Simulation summary

formula  space group  case  functional  result
SnIn2GeP4  Fmm2  +1.5% biaxial strain in the (001) plane  PBEsol  density of states within about 0.2 eV of the Fermi level 0.118 states/eV per atom; energy relative to the unstrained cell 2.710 meV/atom; mean in-plane stress, positive in tension 1.220 GPa
Fe2AgGa3  P4/mmm  on the lattice of Fe2AgAl3  r2SCAN  density of states within about 0.2 eV of the Fermi level 0.568 states/eV per atom; spin polarisation near the Fermi level -45.44 %; largest spin moment on one atom 2.010 μB
PtIr5  Cmmm  -1% equibiaxial strain in (001)  r2SCAN  density of states within about 0.2 eV of the Fermi level 0.952 states/eV per atom; energy relative to the unstrained cell 5.725 meV/atom; mean in-plane stress, positive in tension -6.508 GPa
B19 RhMo  Pmma  +1.2% [010] uniaxial strain  PBEsol  density of states within about 0.2 eV of the Fermi level 0.777 states/eV per atom; mean Fermi velocity 5.090 10⁵ m/s; energy relative to the unstrained cell 3.092 meV/atom; uniaxial stress, positive in tension 5.551 GPa
Zr3GeO  Cmcm  -  r2SCAN  density of states within about 0.2 eV of the Fermi level 0.348 states/eV per atom
FeAuSb4  P2/m  -  SCAN  density of states within about 0.2 eV of the Fermi level 0.425 states/eV per atom
SnScMg2  P4/mmm  -  HISS  density of states within about 0.2 eV of the Fermi level 0.278 states/eV per atom; mean Fermi velocity 8.473 10⁵ m/s; shear modulus (Hill average) 48.71 GPa; Young's modulus (Hill average) 115.8 GPa; elastic constant C11 119.8 GPa; elastic constant C12 49.10 GPa
GeSb  R3m  on the lattice of SiSb  HSE06  density of states within about 0.2 eV of the Fermi level 0.036 states/eV per atom